Computed values

Crystal & Symmetry & Case & Theory & Remark & Result \\
\hline
La$_{2}$Pd$_{3}$Zn$_{4}$Ga & P-4m2, no. 115 & - & DFT-r2SCAN & - & states at the Fermi level per eV per atom of its element (La 5d) 0.97; states at the Fermi level per eV per atom of its element (La 4f) 0.11; states at the Fermi level per eV per atom of its element (Pd 4d) 0.17; states at the Fermi level per eV per atom of its element (Zn 3d) 0.011; states at the Fermi level per eV per atom of its element (Ga 4s) 0.059; states at the Fermi level per eV per atom of its element (Ga 4p) 0.67 \\
HfZnIn$_{2}$ & P4/mmm, no. 123 & - & DFT-PBEsol & - & volume 19.3 Å³/atom \\
SrFe$_{2}$O$_{4}$ & P2$_{1}$, no. 4 & - & r²SCAN+U & - & shear modulus 31 GPa; Young's modulus 80 GPa \\
Nb$_{3}$Ti/a-HfO$_{2}$ gate stack & - & - & r²SCAN with HSE06 band edges & a learned potential made the glass; doubtful & hole barrier 4.103 eV \\
trirutile nickel tantalate & - & - & PBEsol+U & without LO-TO splitting & top optical phonon 871 cm-1 \\
ordered HgGeAs₀.₅P₁.₅ & C2 & - & DFT-r2SCAN & - & theoretical least direct gap with spin-orbit coupling 0.08 eV \\
NiPd$_{8}$In$_{3}$ & Fmmm, no. 69 & double counting: fixed, kelvin: 600 & PBEsol+DMFT at 600 K with a fixed double counting, paramagnetic & - & paramagnet's gap by DMFT 0.0 eV; paramagnet's largest lasting local moment along one axis by DMFT 0.80 μB; largest instantaneous local moment along one axis by DMFT 1.05 μB \\
Zr$_{4}$Pd$_{3}$Pt & Pm, no. 6 & - & DFT-r2SCAN & - & energy of formation -0.81 eV/atom \\
SnGe$_{2}$Se$_{6}$ & I-42d, no. 122 & - & DFT-r2SCAN & - & density 4.57 g/cm³; energy above competing phases 19 meV/atom; cohesive energy 3.24 eV/atom \\
Nd2Tc2O7 & Fd-3m & - & DFT-r2SCAN & 4f levels left out; 4f moments left out & gap slope with pressure -6.3 meV/GPa; theoretical gap slope with log volume 1.25 eV; theoretical least direct gap slope with log volume 1.55 eV; log moment slope with log volume 0.25; hydrostatic bulk modulus 197 GPa \\
zinc cyanamide & I-42d, no. 122 & - & DFT-r2SCAN & signs depend on the cell's orientation & Pockels coefficient (r63) 1.13 pm/V; Pockels coefficient (r41) -0.63 pm/V \\
AgZn2InTe4 & I-42m & neutral Te vacancy, Te-rich & r²SCAN+rVV10 & - & unrelaxed formation energy 3.76 eV; change of net moment 0.0 μB \\
TbTe(100)/HfIr$_{3}$(100) junction & - & - & r²SCAN+rVV10 & - & work of separation 3.24 J/m²; shortest distance across 2.65 Å; contact potential -1.87 eV \\
LaPuN$_{2}$I & P2$_{1}$/m, no. 11 & - & DFT-r2SCAN & - & largest spin moment within a sphere 3.55 μB \\
Pt$_{3}$Cu$_{5}$ & Cmmm, no. 65 & - & DFT-r2SCAN & - & unscreened plasma energy of free electrons 5.99 eV; least unscreened plasma energy over polarisations 5.70 eV; plasmonic quality −ε1/ε2 at 633 nm 0.41; sunlight absorbed by an opaque piece 32 %; daylight through a 10 nm film 24 %; width of hyperbolic range 0.00 eV \\
CaTi2O4 & Cmcm & - & r²SCAN+rVV10 & - & shear modulus 101 GPa; Young's modulus 261 GPa \\
F-43m GaAs(110) on P-4m2 Si3Ge(112) [diamond structure (110)] & - & - & DFT-HSE06 & not checked against measurements & valence offset (film less substrate) -0.14 eV; conduction offset (film less substrate) 0.36 eV \\
CoAu$_{4}$Zn$_{5}$ & P4/mmm, no. 123 & - & DFT-r2SCAN & - & net moment 0.00 μB/atom \\
Ca2Ag2Zn15 & R-3m & - & DFT-r2SCAN & - & shear modulus 43.2 GPa; Young's modulus 110 GPa; Poisson ratio 0.27; density 6.92 g/cm³; hydrostatic bulk modulus 81.3 GPa; universal anisotropy index 0.18 \\
AlBr$_{2}$Cl & Amm2, no. 38 & - & r²SCAN+rVV10 & - & field gradient Vzz (Al) -0.31 ×10²¹ V/m²; field gradient's asymmetry (Al) 0.35; quadrupole coupling size (Al) 1.10 MHz; highest NQR line (Al) 0.323 MHz; field gradient Vzz (Cl) -13.0 ×10²¹ V/m²; field gradient's asymmetry (Cl) 0.08 \\
BaNi3Si2 & P63/mmc & (0001) surface & BEEF-vdW, on RPBE's structures & - & adsorption energy of H by BEEF-vdW -0.37 eV; adsorption energy of CO by BEEF-vdW -1.30 eV; adsorption energy of H less that of CO by BEEF-vdW 0.93 eV \\
lutetium oxyiodide & P4/nmm, no. 129 & at 600 K & r²SCAN+rVV10 & - & lattice thermal conductivity 2.4 W/(m K); isotopically pure lattice thermal conductivity 2.4 W/(m K); lattice thermal conductivity in 100 nm grains 2.0 W/(m K); lattice thermal diffusivity 1.3 mm²/s; isochoric heat capacity 1.77 MJ/(m³ K); heat capacity weighted anharmonic linewidth percent of frequency 4.8 \\
In$_{3}$GaNAs$_{3}$(010) surface & Cm, no. 8 & 6.0 Å film & HSE12s & - & theoretical smallest direct gap 1.302 eV \\
TlGa$_{3}$Cl$_{8}$ & C2/m, no. 12 & - & r²SCAN+rVV10 & - & mean Bader charge (Tl) 0.81 e; mean Bader charge (Ga) 1.37 e; mean Bader charge (Cl) -0.61 e \\